Computed values

formula	space group	functional	result
Au1 Cu4 Zn5	P4/mmm	r2SCAN	ΔH_f -0.13 eV/atom
Cd1 Na2 S1 Te1	P3m1	MACE-MPA-0 (machine-learned potential)	Hill shear modulus 11.40 GPa; Hill-averaged Young's modulus 29.54 GPa; elastic stiffness coefficient c11 49.47 GPa; elastic stiffness coefficient c12 25.48 GPa; elastic stiffness coefficient c13 12.54 GPa; elastic stiffness coefficient c33 29.51 GPa